DFT results

Crystal & Space group & Case & Functional & Remark & Result \\
\hline
rhombohedral strontium scandium ruthenium oxide Sr₂ScRuO₆ & R3̄, no. 148 & neutral scandium on the strontium site, supercell size: 30 atoms & HSE06 & not the ground state & calculated electronic gap between occupied and empty levels 0.000 eV; total spin magnetic moment of the cell 8 μB; largest atomic spin magnetic moment 1.729 μB \\
orthorhombic Zn₄Cd₂S₃Se₃ & Pmm2, no. 25 & bismuth on the selenium site (site 2 of 3), 1 of 6 replaced & PBEsol & - & calculated electronic gap between occupied and empty levels 0.000 eV \\
triclinic Pd₄TiZrHfAs₄ & P1, no. 1 & neutral arsenic vacancy (next to 4 Pd, 2 Ti and 2 Zr), supercell size: 33 atoms & HSE06 & - & calculated electronic gap between occupied and empty levels 0.000 eV \\
LiSrCrF6 & P312 & neutral Sr interstitial, 27-atom cell & MS-B86bl & - & calculated electronic gap between occupied and empty levels 0.893 eV \\
tetragonal tantalum vanadium oxide Ta₂VO₆ & P4₂/mnm, no. 136 & silver on the tantalum site, 1 of 8 replaced & HSE06 & not the ground state; doubtful & calculated electronic gap between occupied and empty levels 0.000 eV \\
monoclinic Ga₄In₂P₅Sb & Cm, no. 8 & - & r2SCAN0 & - & calculated electronic gap between occupied and empty levels 2.278 eV \\
triclinic Ag₂Te₂Se & P1̄, no. 2 & - & HSE06 & - & calculated electronic gap between occupied and empty levels 0.000 eV \\
NpSeO₅ & - & 2D sheet & HSEsol & - & calculated electronic gap between occupied and empty levels 3.345 eV; largest atomic spin magnetic moment 1.103 μB \\
trigonal calcium copper arsenide CaCuAs & P31m, no. 157 & neutral calcium vacancy, supercell size: 27 atoms & r2SCAN+D4 & - & calculated electronic gap between occupied and empty levels 0.000 eV \\
trigonal cesium sodium lead fluoride CsNaPbF₆ & P312, no. 149 & indium on the lead site, 25% In substitution & HSE06 & - & calculated electronic gap between occupied and empty levels 3.007 eV; total spin magnetic moment of the cell 1 μB; largest atomic spin magnetic moment 0.496 μB \\
tetragonal platinum sulfide PtS & P4₂/m, no. 84 & molybdenum on the platinum site (site 3 of 3), 1 of 16 replaced & DSH & - & calculated electronic gap between occupied and empty levels 0.530 eV; total spin magnetic moment of the cell 4 μB; largest atomic spin magnetic moment 3.033 μB \\
Cu3NbS2Te2 & Cmm2 & neutral Nb interstitial, 32-atom cell & HSE06 & - & calculated electronic gap between occupied and empty levels 0.724 eV; total spin magnetic moment of the cell 1 μB; largest atomic spin magnetic moment 0.539 μB \\
trigonal hafnium tin selenide HfSn₂Se₆ & P3̄m1, no. 164 & neutral selenium vacancy (site 3 of 3), supercell size: 36 atoms & LDA & - & calculated electronic gap between occupied and empty levels 0.090 eV \\
CaH2PbO2Br2 & Cm & N substituting for O (3-fold site), 1 in 8 & GW (G0W0 from r2SCAN) & - & calculated electronic gap between occupied and empty levels 2.098 eV \\
orthorhombic TaLaO₄ & - & molybdenum on the lanthanum site, 1 of 4 replaced & B3PW91 & - & calculated electronic gap between occupied and empty levels 2.389 eV; total spin magnetic moment of the cell 3 μB; largest atomic spin magnetic moment 2.502 μB \\
Ba6S5Te & C2/m & Bi substituting for Te, 1 in 4 & SOGGA11-X & - & calculated electronic gap between occupied and empty levels 2.464 eV; total spin magnetic moment of the cell 1 μB \\
monoclinic SbP₅ & Cm, no. 8 & germanium on the phosphorus site (site 2 of 5), 1 of 30 replaced & PBEsol+D3(BJ) & - & calculated electronic gap between occupied and empty levels 0.000 eV \\